First-principles data

Ti-Zn-Al compound Ti3Zn2Al [P4/mmm, No. 123] / r2SCAN meta-GGA / magnetic moment: 0.00 μB per formula unit
tantalum chromium sulfide (Ta2CrS6) [P-31m, No. 162] / rev-vdW-DF2 / magnetic moment: 2.00 μB per formula unit
hafnium iron carbide (Hf3FeC) [Cmcm, No. 63] / r2SCAN meta-GGA / magnetic moment: 0.00 μB per formula unit
sodium manganese tin oxide (NaMnSnO4) [Pnma, No. 62] / r2SCAN+U+rVV10 / magnetic moment: 0.00 μB per formula unit